Simulation summary

HfTa3Si4 in Pm
functional: PET-OMAD-S (machine-learned potential)
unit-cell volume (8 atoms): 123.4 Å³

CoPd2Si6 in Immm
functional: PBE
volume of the unit cell: 270.8 Å³
number of atoms in the cell: 18

Mg5In2 in Ibam
functional: r2SCAN
unit cell volume: 640.4 Å³
number of atoms in the cell: 28
volume per atom: 22.87 Å³

Ba2HfZrO6 in Fm-3m
functional: PBE
unit-cell volume: 600.6 Å³
number of formula units Z: 4

InGaSe2 in R3m
functional: PBE+D3(BJ)
unit cell volume (hexagonal axes): 319.6 Å³
number of atoms in the cell: 12

KBiO2 in C2/c
functional: MACE-MPA-0 (machine-learned potential)
volume of the unit cell: 326.9 Å³
number of formula units Z: 4

Li3Nb2VCo3Al3 in Cc
functional: PBEsol
cell volume V (Z = 4): 614.0 Å³
volume per atom: 12.79 Å³

vacancy-ordered double perovskite Cs2SnCl6
functional: r2SCAN
cell volume V (36 atoms): 1140 Å³
volume per atom: 31.67 Å³

Mg6Ga2N in Fm-3m
functional: LDA
unit-cell volume (Z = 4): 608.1 Å³

KRbCa2AsSb in P4mm
functional: LDA
cell volume (6 atoms): 207.9 Å³

PdAuIn in Imma
functional: PET-OMat-S (machine-learned potential)
cell volume: 257.5 Å³
number of atoms in the cell: 12

AlSb in P4_2/mnm
functional: HSE06
volume of the unit cell (Z = 4): 247.1 Å³